| Crystal | Symmetry | Theory | Result |
|---|---|---|---|
| BaGaUO5 | C2/c | r²SCAN+U | conventional cell volume (Z = 4) 523.2 Å³ |
| CaTa2O6 | Pnma | BLYP | volume of the conventional unit cell 472.3 Å³; number of atoms in the cell 36; volume per atom 13.12 Å³ |
| tetragonal Hg₅S₄Se | I4/mmm, No. 139 | DFT-PBEsol | cell volume V 419.0 Å³; number of formula units Z 2 |
| rhombohedral KBi₂FeO₆ | R3, No. 146 | DFT-r2SCAN | conventional cell volume (hexagonal axes) 406.5 Å³; number of formula units Z 3; volume per atom 13.55 Å³ |
| monoclinic FePt₃B₄ | Pm, No. 6 | DFT-PBEsol | volume of the conventional unit cell (Z = 1) 79.17 Å³ |
| rhombohedral Ti₅Te₆ | R3̄, No. 148 | r²SCAN+rVV10 | unit cell volume (hexagonal axes) 795.6 Å³; number of formula units Z 3 |
| monoclinic IrPd₂NiSi₄ | Pm, No. 6 | DFT (LDA) | cell volume V (Z = 1) 108.9 Å³ |
| tetragonal Zr₂TiNbGe₂ | P4̄m2, No. 115 | HISS | cell volume 108.5 Å³; number of formula units Z 1 |
| mullite-type Bi₂Ga₂Al₂O₉ | - | r²SCAN+U | unit cell volume (30 atoms) 377.7 Å³; volume per atom 12.59 Å³ |
| monoclinic ordered Cd₀.₆Zn₀.₄Se₀.₆S₀.₂Te₀.₂ | Cm, No. 8 | rev-vdW-DF2 | unit cell volume (20 atoms) 548.3 Å³ |
| MnO2 | I4/m | r²SCAN+U | unit-cell volume (Z = 8) 270.2 Å³ |
| orthorhombic In₂AlAs₂Sb | Imm2, No. 44 | DFT-PBEsol | unit-cell volume 341.2 Å³; number of formula units Z 2 |